Calculated properties

Ti2Co5SiB2 (P4/mbm, no. 127)
functional: r2SCAN
ΔE_hull: 55 meV/atom
cohesive energy of the solid: 5.56 eV atom⁻¹
DOS at the Fermi level: 0.41 per eV per atom
bare electronic specific heat coefficient γ: 9.7 mJ/(mol K²)
mass density: 7.16 g/cc

Rb3MgPa3S8 (R-3m, no. 166)
functional: r2SCAN+rVV10
ΔE_hull: 68 meV/atom
cohesive energy of the solid: 5.04 eV atom⁻¹
DOS at the Fermi level: 0.50 per eV per atom
bare electronic specific heat coefficient γ: 17.7 mJ/(mol K²)
mass density: 4.76 g/cc
heat of formation with spin-orbit effects included: -1.736 eV atom⁻¹

TaMoPt2 (P4/mmm, no. 123)
functional: r2SCAN
ΔE_hull: 72 meV/atom
cohesive energy of the solid: 6.78 eV atom⁻¹
DOS at the Fermi level: 0.88 per eV per atom
bare electronic specific heat coefficient γ: 8.24 mJ/(mol K²)
mass density: 17.73 g/cc
heat of formation with spin-orbit effects included: -0.539 eV atom⁻¹

Pd4InBi (C2/m)
functional: r2SCAN
ΔE_hull: 87 meV/atom
cohesive energy of the solid: 3.86 eV atom⁻¹
DOS at the Fermi level: 0.41 per eV per atom
bare electronic specific heat coefficient γ: 5.76 mJ/(mol K²)
mass density: 11.73 g/cc
heat of formation with spin-orbit effects included: -0.314 eV atom⁻¹

IrCu3Zn4 (Pmma, no. 51)
functional: r2SCAN
ΔE_hull: 42 meV/atom
cohesive energy of the solid: 3.23 eV atom⁻¹
DOS at the Fermi level: 0.33 per eV per atom
bare electronic specific heat coefficient γ: 6.24 mJ/(mol K²)
mass density: 10.42 g/cc
heat of formation with spin-orbit effects included: -0.141 eV atom⁻¹

BaAsF (C2/m, no. 12)
functional: r2SCAN+rVV10
ΔE_hull: 118 meV/atom
cohesive energy of the solid: 4.57 eV atom⁻¹
DOS at the Fermi level: 0.11 per eV per atom
bare electronic specific heat coefficient γ: 0.78 mJ/(mol K²)
mass density: 5.28 g/cc

Sc4GeTeSe2 (P2/m, no. 10)
functional: r2SCAN
ΔE_hull: 37 meV/atom
cohesive energy of the solid: 4.92 eV atom⁻¹
DOS at the Fermi level: 0.40 per eV per atom
bare electronic specific heat coefficient γ: 7.60 mJ/(mol K²)
mass density: 5.10 g/cc
heat of formation with spin-orbit effects included: -1.501 eV atom⁻¹

ScMnCo4 (F-43m)
functional: r2SCAN
ΔE_hull: 0.0 meV/atom
cohesive energy of the solid: 4.60 eV atom⁻¹
DOS at the Fermi level: 1.05 per eV per atom
bare electronic specific heat coefficient γ: 14.76 mJ/(mol K²)
mass density: 7.15 g/cc

BaCu2In (R-3m)
functional: r2SCAN
ΔE_hull: 86 meV/atom
cohesive energy of the solid: 3.26 eV atom⁻¹
DOS at the Fermi level: 0.53 per eV per atom
bare electronic specific heat coefficient γ: 4.96 mJ/(mol K²)
mass density: 6.26 g/cc

CaCuGa (Imm2, no. 44)
functional: r2SCAN
ΔE_hull: 0.0 meV/atom
cohesive energy of the solid: 3.33 eV atom⁻¹
DOS at the Fermi level: 0.40 per eV per atom
bare electronic specific heat coefficient γ: 2.82 mJ/(mol K²)
mass density: 4.93 g/cc

Sr3ZnAl (Cmcm)
functional: r2SCAN+rVV10
ΔE_hull: 46 meV/atom
cohesive energy of the solid: 2.38 eV atom⁻¹
DOS at the Fermi level: 0.62 per eV per atom
bare electronic specific heat coefficient γ: 7.35 mJ/(mol K²)
mass density: 3.41 g/cc

ThRhSn (P-62m, no. 189)
functional: r2SCAN
ΔE_hull: 0.0 meV/atom
cohesive energy of the solid: 5.86 eV atom⁻¹
DOS at the Fermi level: 0.22 per eV per atom
bare electronic specific heat coefficient γ: 1.56 mJ/(mol K²)
mass density: 11.13 g/cc
heat of formation with spin-orbit effects included: -0.986 eV atom⁻¹